Calculated properties

ZrAt2 in P63/mmc by HSE06+D3 -> V/N 30.6 Å^3/atom
β-N4Si3, Mg replacing Si neighboring O replacing N by HSE06 (remark: shallow levels aren't counted) -> highest stable charge state q_max 1 e
Pd4Ge in Cmmm by r2SCAN -> 4d orbital population per Pd atom (occupied states) 9.3, centroid of the occupied Pd 4d PDOS (EF = 0) -2.73 eV, 4s orbital population per Ge atom (occupied states) 1.4, centroid of the occupied Ge 4s PDOS (EF = 0) -9.55 eV, 4p orbital population per Ge atom (occupied states) 2.6, centroid of the occupied Ge 4p PDOS (EF = 0) -4.31 eV
CsSe2IO8 in C2/m by HSE06 -> theoretical Eg 3.55 eV
AuGa4IrSc2 in Amm2, #38 by r2SCAN -> formation enthalpy -0.73 eV atom⁻¹
Sr3Zr2O7 in I4/mmm by r2SCAN (remark: has imaginary modes) -> high-frequency dielectric constant ε∞ 3.99, refractive index 2.00, Δn 0.014, reflectivity below the band gap 0.111, electronic polarizability 21.4 Å³ per formula unit, frequency of the highest polar LO mode 745 1/cm
FeSi-type RuSi in P213, #198, (111) in-plane biaxial strain of -3% by GAM -> wavenumber of the lowest-lying optical phonon at the Brillouin zone centre (negative if imaginary) 186.4 1/cm
S2SnSr in Cm, #8 by r²SCAN + spin-orbit coupling (remark: The undoped crystal's own electrons and holes change the coefficient by 10 μV/K or more up to 10¹⁸ per cm³ at 900 K, and the second set's often at heavier doping and lower temperature too. Those values hang on the gap, and on giving electrons and holes the same relaxation time. r2SCAN usually makes a gap too narrow. HSE06 gives these bands a gap of 0.82 eV) -> intrinsic carrier concentration at 300 K 2.9e+13 cm⁻³, intrinsic carrier concentration at 600 K 3.9e+16 cm⁻³, intrinsic carrier concentration at 900 K 6.1e+17 cm⁻³
GeIn2O6Zn in R3, #146 by r2SCAN (remark: signs depend on the cell's orientation) -> NLO coefficient d11 1.59 pm/V, NLO coefficient d33 -1.41 pm/V, NLO coefficient d31 1.16 pm/V, NLO coefficient d22 0.59 pm/V
S3Se5V3Zr in Cm, #8 by PBEsol+DMFT -> largest local d moment surviving at long times in the paramagnet 0.923 μB, highest instantaneous on-site magnetic moment of the d electrons 1.984 μB, QP mass enhancement 1.769
BaCdBiF in P4/nmm by PBEsol -> C33 42.18 GPa, C44 7.03 GPa, νH 0.353, polycrystalline longitudinal elastic wave velocity vl 2.751 km s⁻¹, vt (polycrystal) 1.311 km s⁻¹, ΘD (elastic) 148.1 K
(111) Na2S3Zn2 surface in P21/c, #14 by r2SCAN (remark: perhaps lowered by a distortion) -> surface energy σ 0.35 J m⁻²
rock-salt BaSe, Br replacing Se by HSE06 -> ε(0/+1) − Ev 2.77 eV, Ec − ε(0/+1) 0.04 eV
ramsdellite MnO2 by r²SCAN+U -> vib. free energy (50 K) 83 meV per atom, vib. free energy (100 K) 83 meV per atom, vib. free energy (200 K) 78 meV per atom, vib. free energy (298 K) 68 meV per atom, vib. free energy (600 K) 5 meV per atom, vib. free energy (1000 K) -133 meV per atom
CoCu7 in P-6m2 by r2SCAN -> V/N 12.5 Å^3/atom
monoclinic O2Zr, neutral O vacancy defect (on the site with bonds of Zr 2.15, Zr 2.17, Zr 2.26, Zr 2.27 Å), charge state 0 by RPA+ on HSE06's orbitals (remark: this method missed its lab check) -> formation energy with respect to 1/2 O2 in the gas phase 6.61 eV
C12H14CaN2O8 in C2/m, #12 by r²SCAN+rVV10 -> formation enthalpy -0.70 eV atom⁻¹
Mg4Pd5Ta in P4/mmm, #123 by r2SCAN -> worst-axis ρ0λ 13.3 ×10⁻¹⁶ Ω m²
YSnTe3 in C2/m by r²SCAN+rVV10 -> optical absorption per unit volume of a small spherical particle in water between 400 and 700 nm 8.8 μm²/μm³, optical absorption per unit volume of a small spherical particle in water between 700 and 1350 nm 1.2 μm²/μm³
bilayer with Mo0.5W0.5Se2 on top of PtSeTe by r²SCAN+rVV10 with HSE06 band edges -> conduction band offset ΔEc (positive if lower in PtSeTe) 0.0889 eV
B2RhRuY in I-4m2, #119 by r2SCAN -> mean Y Bader volume 14.8 Å3, mean Ru Bader volume 17.1 Å3, mean Rh Bader volume 16.9 Å3, mean B Bader volume 11.0 Å3
Lu2ZnO4 in C2/m by r2SCAN -> 2p orbital population per O atom (occupied states) 5.0, centroid of the occupied O 2p PDOS (E_VBM = 0) -2.18 eV
Ba2InIr3Sn4 in P-4m2, #115 by r2SCAN -> L* 78, CIE a* 1, CIELAB b* 18, C*ab 18
BaCdSe4Sn2 in C2/m, #12, fixed PbCdSn2Se4 cell by r2SCAN -> theoretical Eg 1.05 eV